Ag4 S1 Te3 Ti1 (space group Cm, #8) by r²SCAN => average volume per atom 27.5 Å³/atom
Y3RuSb6 (space group P21/c) by r2SCAN+rVV10 => mass per unit volume 6.44 g cm⁻³, decomposition energy (negative if stable) 92 meV atom⁻¹, cohesive energy 4.49 eV atom⁻¹, N(EF) 0.26 per eV per atom
La3Rh2Zn2Si4 (space group Immm) by r²SCAN => principal EFG component Vzz at the Rh site 13.8 ×10²¹ V/m², electric field gradient asymmetry η at the rhodium nucleus 0.32, principal EFG component Vzz at the Zn site -3.69 ×10²¹ V/m², electric field gradient asymmetry η at the zinc nucleus 0.09, magnitude of the Zn quadrupole coupling constant 10.9 MHz, position of the highest-frequency peak in the zinc NQR spectrum 3.26 MHz
C10H14B2CdCl4N2O4 (space group P-1), self-trapped hole by r2SCAN+rVV10 => E_trap 0.83 eV, level energy relative to the VBM (E − E_VBM) 2.31 eV, energy cost of the lattice distortion 1.48 eV, hopping barrier 0.19 eV
Cr3Ga on ZnTe(001) by r²SCAN => interfacial energy σ 1.62 J/m²
TiSbS2 (space group C2/c) by r²SCAN => interband contribution to ε2 at 0.5 eV 32, interband contribution to ε2 at 0.75 eV 25, interband contribution to ε2 at 1 eV 30, interband contribution to ε2 at 1.25 eV 20, interband contribution to ε2 at 1.5 eV 14, interband contribution to ε2 at 2 eV 9.0
Ti5ZnSb3 (space group P63/mcm) by r²SCAN => L* (CIELAB colour) 74, CIE a* -1, CIELAB b* 8, CIELAB chroma 8
Bi1 Ge2 La4 (space group I-42d, #122) by r²SCAN => stiffness coefficient c11 86.7 GPa, stiffness coefficient c12 16.5 GPa, stiffness coefficient c13 32.8 GPa, stiffness coefficient c33 104 GPa, stiffness coefficient c44 23.7 GPa, stiffness coefficient c66 21.0 GPa
Ga2 S3 Te1 Zn1 (space group P1, #1) by r²SCAN => electron polaron coupling constant α 0.498, electron polaron stabilization energy 18 meV, m*_pol (electron) 0.25 m0, Frohlich coupling strength for holes 0.974, polaronic binding energy of a hole 35 meV, mean energy of the longitudinal polar phonons 36 meV
Cr2 S2 Se2 Zn1 (space group F-43m, #216) by r²SCAN => principal EFG component Vzz at the S site 3.87 ×10²¹ V/m², electric field gradient asymmetry η at the sulfur nucleus 0.01, magnitude of the S quadrupole coupling constant 6.49 MHz, position of the highest-frequency peak in the sulfur NQR spectrum 3.25 MHz
Rb4SiSe4 (space group P42/nmc) by r2SCAN+rVV10 shifted to the HSE06 gap => direct absorption onset at α = 1 μm⁻¹ 3.66 eV, calculated onset–gap separation (E_onset − E_gap) 0.49 eV, direct absorption onset at α = 10 μm⁻¹ 4.19 eV, direct absorption coefficient at 589 nm 0.00 per μm, photovoltaic efficiency limit of a 0.5 μm film from direct optical transitions 0.9 %
Ga1 In3 S1 Se2 Te1 (space group P2/m, #10), +0.75% shear strain between [100] and [010] by rev-vdW-DF2 => calculated direct band gap 0.173 eV
Te4 Zr3 (space group R-3m, #166) by rVV10 => single-crystal elastic constant C33 58.02 GPa, single-crystal elastic constant C44 9.23 GPa, ν_VRH 0.368
Cl6 Sb1 Tl1 Zn1 (space group P312, #149) by r2SCAN+rVV10 shifted to the HSE06 gap => ordinary-ray index of refraction at a wavelength of 589 nm 2.11, refractive index along the c axis at 589 nm 2.09
Sc1 Ti3 Zn4 (space group P4/mmm, #123) by r²SCAN => PDOS(EF) of scandium 3d orbitals per eV per atom of Sc 0.43, PDOS(EF) of titanium 3d orbitals per eV per atom of Ti 0.55, PDOS(EF) of zinc 3d orbitals per eV per atom of Zn 0.008
Ga1 In1 O6 Zn3 (space group R3m, #160), mobile electrons by HSE06 + SOC => thermoelectric power (TEP) at 600 K with doping of 1e+18 per cubic centimetre -408 μV K⁻¹, thermoelectric power (TEP) at 600 K with doping of 1e+19 per cubic centimetre -217 μV K⁻¹, thermoelectric power (TEP) at 600 K with doping of 1e+20 per cubic centimetre -72 μV K⁻¹
B1 Ge2 Ni6 (space group P-62m, #189) by derived from r2SCAN and from the RPA on formation and cohesion (on r2SCAN's orbitals) => −ΔHf/V from the RPA 4.05 kJ/cm³
F7 P1 Sn1 (space group P1, #1), sulfur atom occupying a fluorine lattice site (S_F), site 1a at 0.03 0.95 0.43 by HSE (remark: further charges may be stable) => acceptor ionization energy (-1/0) 2.35 eV, (-1/0) CTL below the CBM 3.90 eV
Bi6 Hf1 O16 P2 (space group C2, #5) by r²SCAN => effective mass of electrons 0.57 m0
trigonal Sb2Te (0001) on top of tetragonal CaGeN2 (110) by r2SCAN+rVV10 with HSE06 band edges (remark: this method failed a lab check: a barrier's change between two metals on one substrate) => Schottky barrier Φn 2.17 eV, Schottky barrier Φp 1.84 eV
K3CrBr6 (space group P21/c) by r2SCAN+U+rVV10 => effective mass of electrons 6.80 m0
4H-silicon carbide (space group P63mc, #186), vacancy–boron complex (V_C–B_Si) by HSE => net spin moment at charge +1 0 μ_B, net spin moment at charge 0 1 μ_B, net spin moment at charge -1 0 μ_B
Np1 S8 Sm3 Tl3 (space group R-3m, #166) by r2SCAN+rVV10 => minimum neptunium–sulfur bond distance d_min 2.71 Å, minimum samarium–sulfur bond distance d_min 2.79 Å, minimum thallium–sulfur bond distance d_min 3.22 Å
Er2 O4 Se1 Si1 (space group Pbcm, #57) by r²SCAN => shear modulus μ 71.3 GPa, elastic modulus 180 GPa, transverse contraction ratio 0.26, mass per unit volume 7.70 g cm⁻³, bulk modulus 124 GPa, Ranganathan–Ostoja-Starzewski anisotropy index 0.12 [experiment: density 7.562 g/cm³ (X-ray density)]
C3 Mo1 V2 W1 (space group Cm, #8) by r²SCAN => bare conduction-electron plasma energy Ep 4.22 eV, unscreened plasma energy (minimum over polarisation directions) 3.50 eV, solar absorptivity of the opaque material 40 %, visible transmittance T_vis at a film thickness of 10 nm 21 %, width of the hyperbolic frequency range 0.00 eV, average interband contribution to Im(ε) in the 800–2500 nm range 47
LiYbF4 (space group I41/a), at 300 K by r²SCAN => κL,a 5.0 W m-1 K-1, lattice thermal conductivity κl in the b direction 5.0 W m-1 K-1, phonon thermal conductivity parallel to c 6.0 W m-1 K-1
PbC12N4H10Cl2 (space group P-1, #2) by HSE => calculated 1L band gap 1.80 eV
Cd1 Hg1 S2 (space group Pna21, #33) by DD-r2SCANH+SOC => calculated direct band gap 1.519 eV
K2 Li2 Np1 O4 (space group C2/m, #12) by r²SCAN => n-type DOS effective mass 7.4 m0, effective DOS Nc (T = 300 K) 5e+20 cm^-3, CB1–CB2 separation within the CBM spin channel 0.10 eV, hole DOS effective mass 19 m0, effective valence band density of states (300 K) 2e+21 cm^-3, energy separation to the next valence band of the same spin 0.07 eV
B1 Cs3 P2 (space group C2/c, #15), mobile electrons by HSE06 + SOC => thermoelectric power (TEP) at room temperature with doping of 1e+18 per cubic centimetre -536 μV K⁻¹, thermoelectric power (TEP) at room temperature with doping of 1e+19 per cubic centimetre -339 μV K⁻¹, thermoelectric power (TEP) at room temperature with doping of 1e+20 per cubic centimetre -158 μV K⁻¹, thermoelectric power (TEP) at room temperature with doping of 1e+21 per cubic centimetre -46 μV K⁻¹
Sr5Zr3F22 (space group P21212), (011) surface, ending in F over 2 F, F and F, from the bulk band edges by r²SCAN => surface electron affinity 2.66 eV
Au2 Ba8 In1 (space group C2/m, #12) by r²SCAN => minimum barium–gold bond distance d_min 3.30 Å, minimum barium–indium bond distance d_min 3.75 Å